DFT results

When Sr2MnCoO6 [P4/mmm] is calculated with PET-OMat-S (machine-learned potential), the volume of the conventional unit cell (Z = 1) is 116.3 Å³ and the volume per atom is 11.63 Å³.

We ran r²SCAN on LiScP2O7 [P21, no. 4] and found that its volume of the unit cell is 276.1 Å³ and its number of atoms in the cell is 22.

We ran r²SCAN on Na3Mn2InS6 [P-1, no. 2] and found that its unit cell volume is 234.7 Å³, its number of formula units Z is 1 and its volume per atom is 19.56 Å³.

We ran r2SCAN+rVV10 on HfZrO [P3m1, no. 156] and found that its conventional cell volume (3 atoms) is 46.63 Å³ and its volume per atom is 15.54 Å³.

When RbS4I [F-43m, no. 216] is calculated with RPBE, the unit cell volume (24 atoms) is 1049 Å³.

When Ba2TlBi [Amm2] is calculated with r²SCAN, the volume of the conventional unit cell (Z = 2) is 333.4 Å³.

When W2O3(PO4)2 [P21/c] is calculated with r2SCAN+U, the unit cell volume (30 atoms) is 381.6 Å³ and the volume per atom is 12.72 Å³.

We ran HSE06 on Al2In4PAs5 [P1, no. 1] and found that its unit cell volume (12 atoms) is 310.9 Å³ and its volume per atom is 25.91 Å³.

We ran PBE on double perovskite Sr2MgMoO6 [I4/m, no. 87] and found that its unit cell volume (Z = 2) is 252.9 Å³.

When InGa5As6 [Cm] is calculated with PBE, the volume of the unit cell is 606.4 Å³ and the number of formula units Z is 2.

We ran r2SCAN+rVV10 on Si5Se2S8 [Ibam] and found that its conventional cell volume is 1500 Å³ and its number of formula units Z is 4.

We ran rev-vdW-DF2 on vacancy-ordered double perovskite Cs2TeCl6 [Fm-3m] and found that its volume of the conventional unit cell (36 atoms) is 1131 Å³.

When BaGa2Al2O7 [R32] is calculated with N12, the cell volume V (hexagonal axes) is 643.0 Å³ and the number of formula units Z is 3.

We ran MACE-MPA-0 (machine-learned potential) on CoNi3Ge2Si2 [Pm, no. 6] and found that its unit-cell volume (8 atoms) is 101.8 Å³.

When B20 NiSi [P213, no. 198] is calculated with HSE12s, the unit cell volume is 88.04 Å³ and the number of atoms in the cell is 8.

When Os3Te8 [R-3, no. 148] is calculated with r2SCAN+rVV10, the cell volume (hexagonal axes) is 811.5 Å³ and the number of formula units Z is 3.

We ran EAM (force field) on Co2Ni [P4/nmm] and found that its conventional cell volume is 66.44 Å³ and its number of atoms in the cell is 6.

We ran PET-OMat-S (machine-learned potential) on Sc2RhNi [P4/mmm, no. 123] and found that its conventional cell volume is 65.61 Å³ and its number of atoms in the cell is 4.

We ran r²SCAN on TiVIr2 [Amm2, no. 38] and found that its conventional cell volume (8 atoms) is 114.2 Å³.

We ran EAM (force field) on L12 AuCu3 and found that its unit cell volume is 52.11 Å³ and its number of atoms in the cell is 4.

We ran PET-OMAD-S (machine-learned potential) on CaGeTe2 [P4/mmm, no. 123] and found that its conventional cell volume is 114.4 Å³ and its number of atoms in the cell is 4.

When TiVMnRu [P4mm] is calculated with PET-OMat-S (machine-learned potential), the unit cell volume is 53.12 Å³ and the number of formula units Z is 1.

When Y4HfTiIr2Si4 [I-42m, no. 121] is calculated with PBEsol, the cell volume V is 461.4 Å³ and the number of atoms in the cell is 24.

We ran r2SCAN-L on Ru [Fmm2, no. 42] and found that its volume of the conventional unit cell (12 atoms) is 167.1 Å³.

We ran r2SCAN+SOC on PtCd3 [C2/m, no. 12] and found that its unit cell volume is 149.8 Å³ and its number of formula units Z is 2.

We ran r²SCAN on Sc2SiS [I41/amd] and found that its volume of the unit cell is 306.7 Å³ and its number of formula units Z is 4.

When TiGeSb [P4/nmm] is calculated with r²SCAN, the conventional cell volume is 113.5 Å³ and the number of atoms in the cell is 6.

We ran SevenNet-0 (machine-learned potential) on SnGe2SiO8 [Immm, no. 71] and found that its unit cell volume is 240.8 Å³, its number of atoms in the cell is 24 and its volume per atom is 10.03 Å³.

We ran PBEsol on YSc3O6 [R3, no. 146] and found that its cell volume V (hexagonal axes) is 375.7 Å³ and its number of formula units Z is 3.

We ran Stillinger-Weber (force field) on Hg2SSe [P3m1, no. 156] and found that its cell volume is 106.3 Å³ and its number of atoms in the cell is 4.

When Cu5NiAl6 [P2/m, no. 10] is calculated with PBEsol, the volume of the conventional unit cell is 152.4 Å³ and the number of formula units Z is 1.

We ran PBEsol on VCo4Ga3 [I4/mmm, no. 139] and found that its volume of the conventional unit cell is 183.6 Å³, its number of atoms in the cell is 16 and its volume per atom is 11.48 Å³.